formula, space group, case, method, remark, result
Na2O2·8H2O(100) surface, "C2/c, monoclinic", "top layer H, then O, from the bulk band edges", r²SCAN+rVV10, -, surface electron affinity 0.36 eV
HfMnSe3, "Ama2, orthorhombic", -, DFT-r2SCAN, -, Curie Weiss temperature -308 K
Ag3SbSe2S2, "C2, monoclinic", -, HSE06 + spin-orbit coupling, -, undoped carriers of each sign (600 K) 6.4e+14 per cm³; undoped carriers of each sign (900 K) 5.2e+16 per cm³
wurtzite AlN, P63mc, Ca on Al's site next to Li on Al's site, DFT-r2SCAN, -, transition level above valence band (0/-2) 0.95 eV; transition level above valence band (-2/-3) 2.16 eV
SrZrSe3 (strontium zirconium selenide), "Pnma, orthorhombic", -, HSE06 + spin-orbit coupling, -, undoped carriers of each sign (600 K) 3.6e+16 per cm³; undoped carriers of each sign (900 K) 7e+17 per cm³
Sr2AlNbO6 (strontium aluminum niobate), "Fm-3m, cubic", -, DFT-r2SCAN, -, bulk modulus 186 GPa
ScAsF8, "Pmn21, orthorhombic", -, r²SCAN+rVV10, -, calculated least direct gap 5.87 eV
GaMnTi2, "P4/mmm, tetragonal", -, DFT-r2SCAN, -, elastic constant (C11) 279 GPa; elastic constant (C12) 94.7 GPa; elastic constant (C13) 123 GPa; elastic constant (C33) 216 GPa; elastic constant (C44) 92.0 GPa; elastic constant (C66) 101 GPa
InMnBr3, "Pnma, orthorhombic", -, r²SCAN+U+rVV10, has imaginary modes, most imaginary phonon frequency -10 cm-1; highest phonon frequency 213 cm-1; highest longitudinal phonon frequency at gamma 213 cm-1
NiB4, "R-3m, rhombohedral", -, TM, -, formation energy -0.06 eV per atom
GaFeIr2, "Fm-3m, cubic", -, DFT-r2SCAN, -, states at Fermi level with spin-orbit coupling 0.52 per eV per atom
melt-quenched amorphous O60Sr20Ti20, -, "sulfur incorporated on the oxygen site (S_O), site average", DFT-HSE06, this method failed its lab check; a learned potential made the glass, effective correlation energy U (charge +1) -0.99 eV; effective correlation energy U (charge 0) 2.54 eV
V2ScO6, "Cm, monoclinic", -, r²SCAN+U, -, bulk over shear modulus 3.81; longitudinal sound speed 6.84 km/s; transverse sound speed 3.02 km/s; mean sound speed 3.40 km/s; Debye temperature 453 K; minimum lattice thermal conductivity 1.4 W/(m K)
Sm2MnTiO6, P21/c, -, r²SCAN+U, 4f levels left out, calculated least direct gap 2.17 eV; calculated band gap with spin-orbit coupling 2.17 eV
GaIn5Ca2, "I4/mmm, tetragonal", -, DFT-r2SCAN, -, elastic constant (C11) 80.7 GPa; elastic constant (C12) 23.0 GPa; elastic constant (C13) 27.1 GPa; elastic constant (C33) 70.6 GPa; elastic constant (C44) 29.0 GPa; elastic constant (C66) 23.4 GPa
Pb4HfTiO8, P-4b2, -, DFT-HSE06, -, net magnetic moment 0.00 μB per atom